Computed values

crystal, space group, method, result
Cs4Te3SeS2, P1, r2SCAN+rVV10, conventional cell volume (10 atoms) 387.5 Å³
Mg3O2(TeO3), No. 36, r2SCAN+rVV10, unit cell volume 880.6 Å³; number of atoms in the cell 72
BaHSeI, No. 36, PBEsol, volume of the conventional unit cell (Z = 4) 544.4 Å³
Ag3TeI, No. 7, r2SCAN+rVV10, cell volume 262.2 Å³; number of atoms in the cell 10
TlSe-type TlInS2, I4/mcm, PET-OMAD-S (machine-learned potential), unit cell volume (Z = 4) 396.5 Å³; volume per atom 24.78 Å³
WGa2, R-3m, BEEF-vdW, "volume of the conventional unit cell (hexagonal axes, 18 atoms) 309.0 Å³"
Sc3Sb2, No. 166, PBEsol, "unit-cell volume (hexagonal axes, Z = 6) 745.2 Å³"
C4H8N2O4, No. 12, HSE06+D3, volume of the unit cell 332.4 Å³; number of atoms in the cell 36
YbPdCu4, F-43m, r2SCAN, cell volume (Z = 4) 341.5 Å³
Zr5AlPb2, No. 140, MACE-MPA-0 (machine-learned potential), unit cell volume (32 atoms) 724.0 Å³
AlB2-type tantalum diboride, No. 191, optB88-vdW, cell volume (Z = 1) 27.60 Å³
HAuO2, No. 31, PBE, conventional cell volume (Z = 2) 105.4 Å³
Cu2Nb3O10, No. 14, r2SCAN, cell volume 335.7 Å³; number of atoms in the cell 30
Rh5B4, No. 194, r2SCAN, volume of the unit cell (Z = 2) 193.5 Å³; volume per atom 10.75 Å³
Ba3Mo2O6N2, R-3m, r2SCAN, "cell volume (hexagonal axes, Z = 3) 665.7 Å³; volume per atom 17.07 Å³"
Al5P2As3, No. 5, r2SCAN, unit cell volume 438.2 Å³; number of formula units Z 2; volume per atom 21.91 Å³
TiNbN2, P-6m2, rSCAN, unit-cell volume 41.08 Å³; number of atoms in the cell 4
Ti3MoSi2, No. 42, HSE06, volume of the unit cell 357.2 Å³; number of atoms in the cell 24
ZnCdHgAsI3, Pm, LDA, cell volume 231.6 Å³; number of atoms in the cell 7; volume per atom 33.09 Å³
Zr2Pt2GaAl, No. 38, PBEsol, cell volume 201.5 Å³; number of formula units Z 2
GeSi2, No. 74, PET-OMat-S (machine-learned potential), volume of the unit cell (Z = 4) 256.7 Å³
SrCaMgS3, C2/c, PBEsol+D3(BJ), volume of the conventional unit cell (24 atoms) 517.2 Å³
sodium bichromate (Na2Cr2O7), No. 12, r2SCAN, cell volume V 321.4 Å³; number of formula units Z 2; volume per atom 14.61 Å³
CA2 (CaAl4O7), No. 148, r2SCAN+rVV10, "volume of the conventional unit cell (hexagonal axes, 36 atoms) 537.1 Å³; volume per atom 14.92 Å³"
SnPbGe2, No. 160, revPBE+SOC, "cell volume (hexagonal axes, Z = 3) 392.7 Å³"
Lu6Y6Ni2CuGa3Ge6, Pm, r2SCAN, unit cell volume (Z = 1) 527.3 Å³; volume per atom 21.97 Å³
cubic niobium monocarbide, -, WC, cell volume V 88.13 Å³; number of atoms in the cell 8
Pb3MgHg2Te6, No. 65, MACE-MPA-0 (machine-learned potential), conventional cell volume 776.1 Å³; number of formula units Z 2; volume per atom 32.34 Å³
Sr5V6O18, No. 12, r2SCAN, unit cell volume (Z = 2) 660.0 Å³
ZrRhGa, No. 189, SevenNet-l3i5 (machine-learned potential), unit cell volume 154.6 Å³; number of formula units Z 3
MnFePd6, No. 225, PET-OMat-S (machine-learned potential), conventional cell volume (Z = 4) 475.8 Å³; volume per atom 14.87 Å³
Ba2CrSe3, No. 62, r2SCAN+rVV10, cell volume (24 atoms) 715.9 Å³; volume per atom 29.83 Å³